DFT results

Ta3Ru2Pt (space group Pmma, no. 51) / r2SCAN meta-GGA / ΔE_hull: 96 meV atom⁻¹ / atomization energy per atom: 7.44 eV atom⁻¹ / D(E_F): 0.73 per eV per atom / unrenormalized Sommerfeld coefficient γ_0: 10.26 mJ/(mol K²) / ρ: 16.26 g cm⁻³ / SOC-corrected formation energy: -0.427 eV atom⁻¹
Zr3CoGe3 (space group C2/m, no. 12) / r2SCAN meta-GGA / ΔE_hull: 9 meV atom⁻¹ / atomization energy per atom: 5.56 eV atom⁻¹ / D(E_F): 0.43 per eV per atom / unrenormalized Sommerfeld coefficient γ_0: 7.07 mJ/(mol K²) / ρ: 7.50 g cm⁻³